Bi6WO12 (space group R-3) | MS0 | conventional cell volume (hexagonal axes): 878.9 Å³ | number of atoms in the cell: 57
GeSi2 (space group I-4m2) | GFN1-xTB (tight binding) | unit cell volume: 272.8 Å³ | number of atoms in the cell: 12
ZrGeTe4 (space group Cmc2_1) | PBE+D3(BJ) | unit cell volume: 674.5 Å³ | number of atoms in the cell: 24 | volume per atom: 28.11 Å³
HfTiC (space group R3m) | DFT-LDA | unit-cell volume (hexagonal axes, 9 atoms): 126.0 Å³
Sn3Cu2Ag (space group R-3c) | r²SCAN | cell volume (hexagonal axes, 36 atoms): 725.6 Å³
Pr2SeS2 (space group I-42d) | HSE06+D3 | unit cell volume (Z = 16): 1906 Å³ | volume per atom: 23.83 Å³
IrSi2 (space group I4/mcm) | HSE | unit cell volume (12 atoms): 169.3 Å³
YInS3 (space group Cmc2_1) | HSE06+D3(BJ) | volume of the conventional unit cell (Z = 4): 495.8 Å³ | volume per atom: 24.79 Å³
Sc6Co3IrSn2 (space group I4mm) | SevenNet-0 (machine-learned potential) | unit cell volume: 437.7 Å³ | number of atoms in the cell: 24
HfRhPdCu (space group Pmmm) | PET-OMAD-S (machine-learned potential) | unit cell volume (Z = 1): 58.37 Å³ | volume per atom: 14.59 Å³
cubic BaOsO3 | BEEF-vdW | volume of the conventional unit cell (5 atoms): 67.33 Å³
KIO3 (space group I-42m) | r²SCAN | volume of the unit cell (Z = 8): 712.4 Å³
Cs2SrMnI2Br4 (space group I4/mmm) | GGA-PBEsol | unit cell volume: 753.0 Å³ | number of formula units Z: 2
Ga2Al2S2Te3Se (space group P1) | r²SCAN | conventional cell volume: 281.6 Å³ | number of atoms in the cell: 10
Ba2Mn3AsP3 (space group Imm2) | r²SCAN | cell volume V (Z = 4): 815.0 Å³
RhPdH2 (space group P4/nmm) | GGA-PBEsol | unit cell volume: 65.76 Å³ | number of formula units Z: 2 | volume per atom: 8.220 Å³